Compound	Space group	Theory	Remark	Result
Sc$_3$N	R$\bar{3}$c	DFT-LDA	-	unit-cell volume (hexagonal axes, Z = 6) 406.8 Å³
CoNiGeSi$_3$	R3m	vdW-DF2	-	unit-cell volume (hexagonal axes, 18 atoms) 267.3 Å³; volume per atom 14.85 Å³
K$_3$Be$_4$(P$_3$O$_{10}$)(PO$_4$)$_2$	C2	r2SCAN+rVV10	-	unit-cell volume 788.4 Å³; number of atoms in the cell 60
MnCoNi	P4/nmm	r²SCAN	-	unit-cell volume (6 atoms) 70.74 Å³
BaSr$_2$Ge$_3$O$_9$	P4/mmm	rigid-ion Morse (force field)	-	unit-cell volume 172.3 Å³; number of atoms in the cell 15
ordered PbSe$_{0.25}$S$_{0.75}$	Pm$\bar{3}$m	SevenNet-0 (machine-learned potential)	-	unit-cell volume 222.8 Å³; number of atoms in the cell 8; volume per atom 27.85 Å³
Zr$_6$O$_3$N	R3	r²SCAN	-	unit-cell volume (hexagonal axes, Z = 3) 432.3 Å³
MgHfRuPt	F$\bar{4}$3m	r²SCAN	-	unit-cell volume (16 atoms) 258.7 Å³
GaS	R-3m	r2SCAN+D3(BJ)	-	unit-cell volume (hexagonal axes, 12 atoms) 260.5 Å³
TiS$_2$ (titanium(IV) sulfide)	P$\bar{3}$m1	PBE+D3(BJ)	-	unit-cell volume 53.86 Å³; number of atoms in the cell 3; volume per atom 17.95 Å³
Ba2FeLi	R3m	r²SCAN	not the ground state	unit-cell volume (hexagonal axes, Z = 3) 494.6 Å³; volume per atom 41.22 Å³
MgIrNiGa	I$\bar{4}$m2	HSE	-	unit-cell volume (8 atoms) 107.4 Å³
MgZn$_3$S$_2$Se$_2$	R3m	GGA-PBEsol	-	unit-cell volume (hexagonal axes) 519.5 Å³; number of formula units Z 3
Cu2HgIn2Se4S	Cm	PET-OMAD-S (machine-learned potential)	-	unit-cell volume (Z = 2) 484.1 Å³; volume per atom 24.20 Å³
ordered Zr$_{0.5}$Ti$_{0.5}$O$_2$	Cmmm	LAK	-	unit-cell volume (12 atoms) 142.7 Å³
SrAg8Cd15Al8S32	I-4	r2SCANh	-	unit-cell volume (128 atoms) 3008 Å³